{"compound": "tetragonal Mg5S3Te2", "space_group": "I-4m2, tetragonal", "method": "PET-OMat-S (machine-learned potential)", "unit cell volume [Å³]": 542.9, "number of atoms in the cell": 20}